| crystal | space group | system | functional | result |
|---|---|---|---|---|
| tetragonal LaPdMnGe₂ | I4̄m2, No. 119 | (110) biaxial strain, ε = -1% | r2SCAN+rVV10 | density of states N(E) averaged over approximately EF ± 0.2 eV 0.313 states/eV per atom; degree of spin polarisation around EF 13.57 %; largest on-site spin moment 3.932 Bohr magnetons; strain energy Es 2.144 meV per atom; mean in-plane stress (negative in compression) -1.803 GPa |
| tetragonal ScHfZrIn | P4/nmm, No. 129 | - | r²SCAN | Drude plasma energy ħΩ_p 2.11 eV; √⟨v_F²⟩ 2.11 ×10⁵ m/s; product of electrical resistivity ρ and carrier mean free path λ 25.3 ×10⁻¹⁶ Ω m²; smallest principal plasma frequency 1.92 eV; ħω_p (max) 2.20 eV; ρ × λ (best axis) 23.6 ×10⁻¹⁶ Ω m² |